Simulation summary

r²SCAN+rVV10 gives C4H7AsO2S2 (Fdd2) a nearest neighbours (H–O) of 0.98 Å, a nearest neighbours (C–H) of 1.09 Å, a nearest neighbours (C–O) of 1.42 Å, a nearest neighbours (C–S) of 1.82 Å and a nearest neighbours (As–O) of 1.83 Å.
r²SCAN with HSE06 band edges gives N on Ge's site in hexagonal-diamond Ge (P63/mmc) (in the growth that favours it most) a formation energy with Fermi level in mid gap of 3.40 eV.
r2SCAN meta-GGA gives CuIr2Sc3 (Cmmm) a nearest neighbours (Sc–Ir) of 2.78 Å and a nearest neighbours (Sc–Cu) of 2.79 Å.
r²SCAN+rVV10 predicts that SnS2 on MoSeS has a binding energy of 14.81 meV/Å², a spacing of 3.353 Å and an interface dipole of -0.034 eV.
r2SCAN meta-GGA predicts that MgZrPd6 (P4/mmm) has a nearest neighbours (Mg–Pd) of 2.80 Å, a nearest neighbours (Pd–Pd) of 2.80 Å and a nearest neighbours (Zr–Pd) of 2.81 Å.
the study of adsorption in HSE06+D4 (starting from r²SCAN's structures) gives the C15 W2Hf(311) surface (Fd-3m) an adsorption energy of O by HSE06+D4 of -3.35 eV, an adsorption energy of N by HSE06+D4 of -3.31 eV and an adsorption energy of N less that of O by HSE06+D4 of 0.04 eV.
r2SCAN meta-GGA predicts that Cr5MgS8 (I-4m2) has a bulk modulus of 86 GPa.
r²SCAN+U and HSE06 predicts that CoBa2TeO6 (Fm-3m) has a strongest infrared line of 600 cm-1, a strongest infrared line's intensity of 2689 km/mol, a total infrared intensity of 7132 km/mol and a highest polar longitudinal frequency of 696 cm-1.
DFT (PBEsol) predicts that ordered CdS0.2Te0.8 (I-4m2) has a volume of 32.1 Å³ per atom.
r²SCAN+rVV10 shifted to the HSE06 gap gives Gd2TeSe2 (Immm) a refractive index at long wavelengths of 2.62, an electronic permittivity of 6.88, a refractive index at 589 nm of 2.97, a birefringence at long wavelengths of 0.184, a birefringence at 589 nm of 0.327 and an onset of direct absorption at 1 per μm of 2.46 eV.
r²SCAN+rVV10 predicts that the body-centered tetragonal indium(110)/monoclinic bismuth dioxide (11-1) interface (remark: this method failed a lab check: work of separation) has a work of separation of 2.60 J/m².
r2SCAN meta-GGA gives LiGeBO4 (I-4) a depth of the self-trapped hole's level of 2.49 eV and a hole self-trapping energy of 1.03 eV.